DFT results

Compound  Space group  System  Method  Remark  Result
Rb2TiF4Cl2  C2/m  -  r2SCAN+D3(BJ)  -  average high-frequency dielectric constant 2.488; long-wavelength index of refraction (isotropic average) 1.577
Sb2S0.312Se2.688  #62  chemically disordered alloy  DFT-HSE06  -  theoretical SOC-corrected band gap 1.47 eV; theoretical smallest direct band-gap energy E_g,dir 1.67 eV; theoretical band gap bowing parameter 0.16 eV
MoSeS  P-3m1  -  r2SCAN+rVV10  -  G 29.3 GPa; Young's modulus 73.9 GPa; Poisson ratio (ν) 0.26; density 5.87 g/cm3; incompressibility K 34.4 GPa; elastic anisotropy index Aᵁ 9.3
YAgSi  P-6m2  -  OFR2  -  formation energy -0.6 eV/atom
monolayer SnS2 on TaC(100)  -  -  r2SCAN+rVV10 with HSE06 band edges  the sheet didn't stay whole; this method failed a lab check: a barrier's change between two contacts, against spectra  n-type Schottky barrier 0.061 eV; p-type Schottky barrier 2.402 eV
Fe3Ni3SbAs2  #189  -  DFT (LDA)  not the ground state  theoretical E_g 0.0 eV
Na3ClF2  #164  -  SOGGA11  -  elastic stiffness coefficient c13 14.07 GPa; elastic stiffness coefficient c33 57.86 GPa; elastic stiffness coefficient c44 16.69 GPa; isotropic Poisson ratio (VRH) 0.260; polycrystalline longitudinal sound velocity 4.827 km s⁻¹; polycrystalline transverse sound velocity 2.748 km s⁻¹
Ca2Pd3Si  #166  -  DFT-r2SCAN  -  bulk elastic modulus 104 GPa
ScLaYAg  #99  -  DFT-PBEsol  -  elastic stiffness coefficient c33 53.54 GPa; elastic stiffness coefficient c44 37.61 GPa; orientationally averaged unscreened plasma frequency 3.835 eV; intraband plasma frequency ω_p (E ∥ ab) 4.199 eV; c-axis Drude plasma frequency 2.976 eV; ⟨ρλ⟩ (orientational average) 11.77 10⁻¹⁶ Ω m²
La3ZnSi2  #63  -  r2SCAN+rVV10  -  bulk elastic modulus 60 GPa
Fe3Sb(PO4)6  R3  -  r2SCAN+U  -  elastic constant C15 1.5 GPa
Cs4In2S5  #2  -  DFT-HSE06  -  theoretical smallest direct band-gap energy E_g,dir 3.28 eV; theoretical SOC-corrected band gap 3.28 eV
YZn  #62  -  DFT-r2SCAN  -  Y 4d projected DOS at the Fermi level (states/eV per Y atom) 0.94; Zn 3d projected DOS at the Fermi level (states/eV per Zn atom) 0.012
C15H12Br2N2O3  #9  -  r2SCAN+rVV10  -  V/N 11 Å^3/atom
BaNiIrO6  #149  -  r2SCAN+U  -  average net Bader charge per Ba atom 1.71 e; average net Bader charge per Ni atom 1.57 e; average net Bader charge per Ir atom 2.26 e; average net Bader charge per O atom -0.92 e
Y2Pt4Ga3  #64  -  DFT-r2SCAN  -  number of 4d electrons per yttrium atom in filled states 2.0; barycentre of the filled part of the Y 4d band referenced to the Fermi energy -3.11 eV; number of 5d electrons per platinum atom in filled states 9.0; barycentre of the filled part of the Pt 5d band referenced to the Fermi energy -3.76 eV; number of 4s electrons per gallium atom in filled states 1.1; barycentre of the filled part of the Ga 4s band referenced to the Fermi energy -7.36 eV
1:2 ordered perovskite barium calcium niobate  -  holes in the valence band  r2SCAN + SOC  -  S at carrier concentration 1e+18 cm⁻³ and T = 300 K 756 μV K⁻¹; S at carrier concentration 1e+19 cm⁻³ and T = 300 K 558 μV K⁻¹; S at carrier concentration 1e+20 cm⁻³ and T = 300 K 360 μV K⁻¹; S at carrier concentration 1e+21 cm⁻³ and T = 300 K 170 μV K⁻¹
amorphous As31Ge35Te34  -  -  r2SCAN+rVV10  a learned potential made the glass  harmonic c_V at 100 K 0.198 J/(g K); harmonic c_V at 150 K 0.232 J/(g K); harmonic c_V at 200 K 0.247 J/(g K); harmonic c_V at 250 K 0.255 J/(g K); harmonic c_V at 300 K 0.260 J/(g K); harmonic c_V at 400 K 0.265 J/(g K)
Tb4CoCd  #216  -  DFT-r2SCAN  -  optical dielectric constant (real part, 633 nm) 0.75; ε_2 at 633 nm 19
TiTaRh  C2/m  -  DFT-r2SCAN  -  minimum Ti–Rh interatomic distance 2.70 Å; minimum Ta–Rh interatomic distance 2.72 Å
Nb3WSe2S6  #44  -  r2SCAN+rVV10  -  minimum W–S interatomic distance 2.42 Å; minimum Nb–S interatomic distance 2.46 Å; minimum Nb–Se interatomic distance 2.59 Å
half-Heusler LiMgSb  -  -  DFT-HSE06  -  theoretical smallest direct band-gap energy E_g,dir 2.47 eV; theoretical SOC-corrected band gap 1.45 eV
Ra2NiF6  #139  -  r2SCAN+U  -  hull distance 0.0 meV per atom; density 7.29 g/cm3; ΔH_f (incl. SOC) -3.522 eV/atom
ordered MgGa0.8Al0.2  #123  -  DFT-r2SCAN  -  Fermi-level density of states 0.34 per eV per atom
bixbyite scandium sesquioxide  -  Fe interstitial (Fe_i)  r2SCAN with HSE06 band edges  further charges may be stable  ZPL (e⁻ capture at q = +3) 3.87 eV; structural relaxation energy after a defect of charge +3 captures an electron 0.81 eV; mean phonon energy ħω for electron capture at q = +3 68 meV; Huang–Rhys factor (lower bound) for electron capture in the +3 charge state 11.9; configuration-coordinate crossing-point barrier for electron capture by the +3 charge state 2.89 eV; PL band maximum ħω_max for radiative capture of a CBM electron in charge state +3 3.06 eV
Ra2ScO3Cl  #129  -  DFT-r2SCAN  -  energy offset between the first and second valence bands 0.00 eV
(103)-oriented CsBa2Cr2F11 surface  #139  top layer half a layer of F, then 2 F, from the bulk band edges  r2SCAN+U  -  E_vac − E_VBM 6.5 eV
Y2InSbO7  #74  -  DFT-r2SCAN  -  number of 5s electrons per antimony atom in filled states 0.7; occupied Sb 5s band centre relative to the VBM -8.20 eV; number of 5p electrons per antimony atom in filled states 1.1; occupied Sb 5p band centre relative to the VBM -4.94 eV; number of 2p electrons per oxygen atom in filled states 5.0; occupied O 2p band centre relative to the VBM -2.51 eV
CaIrGe2  #166  -  DFT-r2SCAN  -  frequency of the lowest Γ-point optical mode (negative values denote imaginary frequencies) 58.13 cm-1
V6Ge5  Ibam  -  DFT-r2SCAN  -  free-carrier plasma frequency 1.65 eV; r.m.s. Fermi speed 1.64 ×10⁵ m/s; product of resistivity and mean free path 32.9 ×10⁻¹⁶ Ω m²; lowest Drude plasma frequency 1.17 eV; ħω_p (max) 2.02 eV; product of resistivity and electron mean free path along the most favourable axis 22.6 ×10⁻¹⁶ Ω m²
K2Pu2TiS6  #12  -  r2SCAN+rVV10  -  minimum Ti–S interatomic distance 2.48 Å; minimum Pu–S interatomic distance 2.75 Å; minimum K–S interatomic distance 3.14 Å
GdRu2Ge2  #139  -  DFT-r2SCAN  -  Ru quadrupolar coupling magnitude 49.4 MHz; Ru NQR frequency ν_NQR (highest line) 14.8 MHz; zz component of the Ge electric-field-gradient tensor in its principal axis system 7.21 ×10²¹ V/m²; Ge quadrupolar asymmetry parameter η_Q 0.00; Ge quadrupolar coupling magnitude 34.2 MHz; Ge NQR frequency ν_NQR (highest line) 5.69 MHz